DFT results

CsKCo2O5 (R-3m) by DFT (r2SCAN) → unit-cell volume (hexagonal axes, 27 atoms) 461.2 Å³
TiRhPdCu (Pmmm, no. 47) by PET-OMat-S (machine-learned potential) → unit-cell volume (Z = 1) 56.14 Å³
SbNO (Cc) by DFT (PBEsol) → unit-cell volume (Z = 4) 241.7 Å³
GaAl3N4 (Amm2, no. 38) by DFT (PBEsol) → unit-cell volume 171.2 Å³, number of formula units Z 2
ordered Cs0.5Rb0.5ScO2 (P-6m2, no. 187) by DFT (r2SCAN) → unit-cell volume 123.1 Å³, number of atoms in the cell 8
MoCr3Al2C2 (P3m1, no. 156) by AM05 → unit-cell volume 90.93 Å³, number of atoms in the cell 8
Na2ZrBr6 (P-31m, no. 162) by rev-vdW-DF2 → unit-cell volume 269.2 Å³, number of formula units Z 1
CaCl2 (Fm-3m, no. 225) by DFT-LDA → unit-cell volume 276.8 Å³, number of formula units Z 4